| Crystal | Space group | Theory | Remark | Result |
|---|---|---|---|---|
| Al2Cd4Li5S12V | #5 | DFT (r2SCAN) | - | net moment 0.00 μB per formula unit |
| K2Pt3SnSe6 | R-3m | r2SCAN+rVV10 | - | net moment 0.00 μB/formula unit |
| Cl3CsHg | #198 | DFT (PBE) | - | total magnetic moment per formula unit 0.00 μB |
| NOSc3 | #70 | DFT (r2SCAN) | - | total spin moment per formula unit 0.00 μB |
| Sr3V2O6 | I4/mmm | DFT (r2SCAN) | another spin order may be lower | total magnetic moment 3.68 μB/formula unit |
| AgBaO2 | #123 | DFT (PBEsol) | - | net magnetic moment per formula unit 0.00 μB |
| Cu2MoBr6 | R-3 | rVV10 | - | total spin moment 2.00 μB per formula unit |
| As4Ba3Si2 | #15 | r2SCAN+rVV10 | - | magnetic moment per formula unit 0.00 μB |
| F6FePtRb | #216 | r2SCAN+U | - | magnetic moment 3.00 μB per formula unit |
| Li3CoB3O7 | P-1 | PBE+U | - | total spin moment per formula unit 0.00 μB |
| Se4TaTl3 | #217 | HSEsol | - | net magnetic moment per formula unit 0.00 μB |
| As4Ca4HgMg | #4 | DFT (r2SCAN) | - | net moment 0.00 μB per formula unit |
| Ni2Pt | #164 | r2SCAN+SOC | another spin order may be lower | net magnetic moment per formula unit 1.77 μB |
| LaFeAs2 | P4/nmm | DFT (r2SCAN) | - | net moment per formula unit 3.13 μB |
| Ga2MnN4Sn | #121 | hybrid DFT (HSE06) | - | magnetic moment 0.00 μB per formula unit |
| MoNbSi6Ta | #3 | DFT (r2SCAN) | - | magnetic moment per formula unit 0.00 μB |
| Mg3Nd | Fm-3m | PBEsol+SOC | other calculations of this phase find no net moment | total magnetic moment 3.56 μB per formula unit |
| N2SbYb | #166 | DFT (PBE) | - | net magnetic moment 0.00 μB per formula unit |
| CaPo | #194 | r2SCAN+rVV10 | - | total spin moment per formula unit 0.00 μB |
| CoIrMnSi | #216 | DFT (PBEsol) | - | net magnetic moment per formula unit 5.0 μB |
| Br6Cd2Co | #162 | r2SCAN+rVV10 | - | total spin moment 0.00 μB/formula unit |
| delta-CaO3Te | - | r2SCAN+rVV10 | - | net moment 0.00 μB per formula unit |
| CFeY | #74 | DFT (r2SCAN) | - | net magnetic moment 0.00 μB per formula unit |
| BiPtTe | #164 | DFT (r2SCAN) | - | net magnetic moment 0.00 μB/formula unit |